Computed values

r²SCAN+D3(BJ) predicts that Cd2Al2O4Se [P-3m1] has a volume of the conventional unit cell (Z = 1) of 120.8 Å³ and a volume per atom of 13.42 Å³.

r²SCAN+rVV10 gives Zr2WSe7 [P21/m] a cell volume (80 atoms) of 1962 Å³.

vdW-DF3-opt2 gives Cs3AgF4 [Immm] a cell volume V (16 atoms) of 379.5 Å³ and a volume per atom of 23.72 Å³.

DFT-r2SCAN predicts that TlLu2AsSe2 [P-3m1] has a conventional cell volume (Z = 1) of 158.0 Å³.

DFT-PBEsol gives CaBi2HfO6 [P-6m2] a volume of the conventional unit cell (Z = 1) of 154.5 Å³ and a volume per atom of 15.45 Å³.

DFT-r2SCAN gives Bi2Sb2Te3 [R-3m] a unit cell volume (hexagonal axes) of 722.7 Å³, a number of atoms in the cell of 21 and a volume per atom of 34.42 Å³.

r²SCAN+rVV10 gives Sr2AlSbO6 [Fm-3m] a volume of the conventional unit cell of 465.6 Å³ and a number of formula units Z of 4.

SG4 predicts that Ga4P2AsSb [P3m1] has a unit-cell volume (8 atoms) of 180.5 Å³.

r²SCAN+rVV10 predicts that KPbBiBr6 [P-31c] has a unit cell volume (18 atoms) of 673.6 Å³.

DFT-HSE06 gives GdAgO2 [R-3m] a cell volume V (hexagonal axes) of 208.0 Å³ and a number of formula units Z of 3.

DFT-r2SCAN predicts that SrPdO2 [Cmcm] has a unit-cell volume (Z = 4) of 253.1 Å³ and a volume per atom of 15.82 Å³.

rSCAN predicts that MgZrRhCu [F-43m] has a volume of the conventional unit cell of 259.7 Å³ and a number of formula units Z of 4.

DFT-PBEsol gives MoAg [Cmmm] a volume of the unit cell (4 atoms) of 63.00 Å³.

DFT-r2SCAN gives Co2NiGe [P4/mmm] a conventional cell volume of 45.29 Å³, a number of formula units Z of 1 and a volume per atom of 11.32 Å³.

DFT-r2SCAN predicts that RaSnTeO6 [P312] has a cell volume V (Z = 1) of 148.8 Å³ and a volume per atom of 16.53 Å³.

PBE+U predicts that VMn6SbO12 [C2/m] has a cell volume V of 436.0 Å³, a number of atoms in the cell of 40 and a volume per atom of 10.90 Å³.

DFT-r2SCAN gives K2Y2SeS3 [Cm] a volume of the unit cell (16 atoms) of 433.1 Å³.

DFT-r2SCAN gives YTiNbIr2 [I-4m2] a unit-cell volume of 198.3 Å³, a number of atoms in the cell of 10 and a volume per atom of 19.83 Å³.

HSE12s predicts that Ti2NbV2Fe [C2/m] has a cell volume of 177.1 Å³, a number of formula units Z of 2 and a volume per atom of 14.76 Å³.

MS2 gives antifluorite dilithium selenide [Fm-3m] a unit cell volume (12 atoms) of 212.1 Å³.

mBEEF gives barium zinc oxide [Cmcm] a unit cell volume (Z = 4) of 253.1 Å³.

DFT-HSE06 gives zinc blende boron monophosphide a unit cell volume (Z = 4) of 92.26 Å³.

r²SCAN+U predicts that BaNiF4 [Cmc21] has a unit cell volume (24 atoms) of 350.2 Å³.

r²SCAN+SOC predicts that Y4Sc [I4/m] has a volume of the conventional unit cell of 314.5 Å³ and a number of atoms in the cell of 10.